Simulation summary

With r²SCAN's bands fitted to HSE06's (with spin-orbit coupling), we obtain for BaSe₂S (space group P2₁, No. 4) (temperature: 300, bands: hse06, carriers: holes, doping: 19) an energy gap Eg of the band structure used, at the HSE06+SOC level of 2.04 eV.
With r2SCAN meta-GGA, we obtain for Zn₂Ag₉Sr₃ (space group Immm, No. 71) a 450 nm reflectance of 73 %, a 550 nm reflectance of 74 %, a 633 nm reflectance of 75 % and a 650 nm reflectance of 75 %.
With r²SCAN+U, we obtain for MoNdBa₂O₆ (space group C2/m, No. 12) a Ba 5p orbital occupancy per atom of 5.9, a VBM-referenced center of mass of the occupied Ba 5p partial DOS of -12.39 eV, a Nd 5d orbital occupancy per atom of 1.3, a VBM-referenced center of mass of the occupied Nd 5d partial DOS of -3.78 eV, a Mo 4d orbital occupancy per atom of 3.4 and a VBM-referenced center of mass of the occupied Mo 4d partial DOS of -4.77 eV.
With r2SCAN meta-GGA, we obtain for calcium pyrovanadate (Ca₂V₂O₇) (space group P1̄, No. 2) (+1% biaxial strain parallel to (001)) a strain energy Es of 1.412 meV/atom and an average in-plane stress (σxx + σyy)/2 (tensile > 0) of 1.694 GPa.
With r2SCAN meta-GGA, we obtain for TmK₃F₆ (space group P2₁/c, No. 14) a me* (2° from c*) of 0.57 mₑ, an electron effective mass in a direction tilted 2 degrees from the a axis of 0.58 mₑ and a conduction-band effective mass along b of 0.59 mₑ.
With r²SCAN+rVV10, we obtain for C₁₄H₁₂N₄O₄ (space group P1̄, No. 2) a Bader volume averaged over C sites of 8.7 Å^3, a Bader volume averaged over H sites of 5.5 Å^3, a Bader volume averaged over O sites of 15.4 Å^3 and a Bader volume averaged over N sites of 16.6 Å^3.
With HSE06 hybrid DFT, we obtain for a Tm substitutional on Cd in CdAg₂SiTeSe₃ (space group Cm, No. 8) (remark: 4f levels left out) an E(+/0) - E_VBM of 1.19 eV and an E_CBM - E(+/0) of 0.02 eV.
With r²SCAN shifted to the HSE06 gap, we obtain for SnIr₂Nb₂Ge (space group Pm, No. 6) a theoretical absorption edge offset above Eg of 0.59 eV, a threshold energy for direct absorption of 10 per micrometer of 2.17 eV, a direct contribution to the absorption coefficient at 589 nm of 7.9 per μm and an ideal solar cell efficiency η (thickness L = 0.5 μm, direct absorption) of 17.3 %.
With r²SCAN+U, we obtain for Mg6ZnFeO8 (space group Cmmm) a total magnetic moment per atom of 0.00 μ_B/atom.
With HSE06 hybrid DFT, we obtain for a (100)-oriented orthorhombic beryllium silicon nitride surface (space group Pna2₁, No. 33) (12.4 Å thick film) an E_vac − E_CBM of 2.73 eV.
Calculations on PbTl₂Sr₃ (space group Cmmm, No. 65) with r2SCAN meta-GGA yield an interband contribution to ε2 at 0.5 eV of 84, an interband contribution to ε2 at 0.75 eV of 51, an interband contribution to ε2 at 1 eV of 28, an interband contribution to ε2 at 1.25 eV of 19, an interband contribution to ε2 at 1.5 eV of 14 and an interband contribution to ε2 at 2 eV of 6.4.
With r2SCAN meta-GGA, we obtain for ZnRhYGe₂ (space group I4̄m2, No. 119) a formation energy from the elements of -0.70 eV atom⁻¹.